HfGeO₄ (001) (I4₁/a) on top of K₂PdCl₄ (001) (P4/mmm) | r²SCAN+rVV10 with HSE06 band edges | valence offset (film less substrate): -3.36 eV | conduction offset (film less substrate): -0.165 eV
La₂SiO₅ (100) (P2₁/c) on top of Nb₂O₅ (111) (C2/c) | r²SCAN+rVV10 with HSE06 band edges | valence offset (film less substrate): 0.75 eV | conduction offset (film less substrate): 2.88 eV
HfGeO₄ (112) (I4₁/a) on top of Hf₂N₂S (0001) (P3̄m1) | r²SCAN+rVV10 with HSE06 band edges | valence offset (film less substrate): -1.97 eV | conduction offset (film less substrate): 2.52 eV
ScAlN₂ (010) (Pmc2₁) [wurtzite (10-10)] on top of NiTiO₃ (101̄1) (R3̄) | r²SCAN+rVV10 with HSE06 band edges | valence offset (film less substrate): 1.18 eV | conduction offset (film less substrate): 1.22 eV